r²SCAN+U run on triclinic Mg1 O8 P2 Sr1 V1 in P-1, #2, at 600 K finished: frequency at which the normalised accumulated lattice thermal conductivity reaches 50% = 63 1/cm, frequency at which the normalised accumulated lattice thermal conductivity reaches 90% = 279 1/cm
DFT-r2SCAN run on Cs2PdClF3 in Amm2 finished: unsigned quadrupole coupling constant (QCC) of Cl = 37.3 MHz, highest Cl NQR frequency = 18.7 MHz
DFT-r2SCAN run on MgZn2-type ErTc2 finished: bulk resistivity times mean free path along the axis where the product is largest = 11.3 ×10⁻¹⁶ Ω m²
DFT-r2SCAN run on trigonal Ca10 O26 P6 in P-3, #147 finished: conduction-band effective mass = 2.00 m_0
DFT-r2SCAN run on ErZn12 in I4/mmm finished: energy below which phonons contribute half of the electrical resistivity at 77 K = 10 meV
DFT-r2SCAN run on CuOsF6 in P-1, 189Os Mössbauer spectrum finished: osmium isomer shift δ_IS (rel. to Ir-189 source) = 1.35 mm/s
DFT-r2SCAN run on rhombohedral Bi1 Gd1 O3 in R-3, #148 finished: m_h* (ab plane) = 1.9 m_0, effective mass of holes in the c direction = 21 m_0
DFT-r2SCAN run on NaTaSeS in P63mc finished: conduction-band effective mass = 0.54 m_0
r²SCAN with HSE06 band edges run on crystalline Mo3NbN4/amorphous HfO2 interface (remark: a learned potential made the glass; doubtful) finished: hole Schottky barrier = 4.081 eV
DFT-r2SCAN run on tetragonal Ba2 Cu3 Ga1 Sn4 in P-4m2, #115 finished: N(E_F) including spin-orbit coupling = 0.38 per eV per atom
r²SCAN+rVV10 shifted to the HSE06 gap run on tetragonal Br4 Cs2 Mg1 in I4/mmm, #139 finished: refractive index extrapolated to infinite wavelength = 1.74, optical permittivity ε_opt = 3.02, refractive index at a wavelength of 589 nm = 1.77, Δn(λ → ∞) = 0.005, birefringence value (Δn) at λ = 589 nm = 0.006, Abbe number (ν_d) = 36
DFT-HSE06 run on monoclinic Hf2 Lu2 O7 in C2/m, #12 finished: κ_L along the highest-κ_L direction (BTE, HSE06, 300 K) = 5.84 W m⁻¹ K⁻¹
DFT-r2SCAN run on RbKAgP in P21/m finished: ΔH_f = -0.43 eV/atom
DFT-r2SCAN run on tetragonal Pd1 Sr1 Zn6 in P4/mmm, #123 finished: orbital-resolved DOS at E_F for Sr 4d (eV⁻¹ per Sr atom) = 0.89, orbital-resolved DOS at E_F for Pd 4d (eV⁻¹ per Pd atom) = 0.14, orbital-resolved DOS at E_F for Zn 3d (eV⁻¹ per Zn atom) = 0.007
BEEF-vdW run on Y2C electride finished: total magnetic moment per atom = 0.15 μB per atom
r²SCAN+rVV10 run on amorphous As24Sb21Ge9Se46 (remark: a learned potential made the glass) finished: volumetric mass density = 4.858 g/cm^3, E-modulus = 20.394 GPa, mean coordination = 2.677, mean bond length = 2.537 Å, E_form = -0.090 eV/atom
HSE06 with spin–orbit coupling run on anatase HfO2, conduction-band electrons finished: peak relaxation-time-normalized power factor at 300 K = 4.2 ×10¹⁰ W/(m K² s), peak relaxation-time-normalized power factor at 600 K = 12 ×10¹⁰ W/(m K² s), peak relaxation-time-normalized power factor at 900 K = 20 ×10¹⁰ W/(m K² s)
DFT-r2SCAN run on monoclinic Cs2 Nb2 O7 Sr1 in C2/m, #12 finished: Cs 5p PDOS per atom integrated over occupied states = 5.9, normalized first moment of the occupied Cs 5p projected density of states about the VBM = -7.24 eV, Nb 4d PDOS per atom integrated over occupied states = 2.6, normalized first moment of the occupied Nb 4d projected density of states about the VBM = -3.54 eV, O 2p PDOS per atom integrated over occupied states = 5.0, normalized first moment of the occupied O 2p projected density of states about the VBM = -2.11 eV
DFT-r2SCAN run on orthorhombic In6 Pd6 Sr1 in Immm, #71 finished: NN Pd–In separation = 2.77 Å, nearest-neighbour In–In distance = 2.91 Å, NN Sr–In separation = 3.13 Å
DFT-r2SCAN run on tetragonal Ba2 F2 O2 Zn1 in I4/mmm, #139, (110) facet, top layer half a plane of O, then Ba2ZnF2 finished: γ_surf = 0.67 J m-2
DFT-r2SCAN run on hexagonal Ga4 In2 O9 in P63/mcm, #193 finished: B_0 = 204 GPa
r²SCAN+DMFT at 600 K with a fixed double counting run on orthorhombic Co1 Ge1 Hf1 in Pnma, #62, double counting: fixed, kelvin: 600 finished: share of the density of states projected onto magnetic ions at the poorer gap edge in dynamical mean-field theory (0 if there is no gap or a wide band sets it) = 0.00 %
DFT-r2SCAN run on orthorhombic As1 Ga3 N1 P1 in Imm2, #44, on the lattice of Al3NPAs finished: lowest ω_opt(Γ) (< 0 if imaginary) = 79.33 1/cm
r²SCAN+rVV10 run on triclinic In2 S1 Se3 Zn1 in P1, #1 finished: stiffness coefficient c24 = 2.5 GPa, stiffness coefficient c25 = 0.0 GPa, stiffness coefficient c26 = -2.2 GPa, stiffness coefficient c34 = 2.6 GPa, stiffness coefficient c35 = 2.7 GPa, stiffness coefficient c36 = -0.9 GPa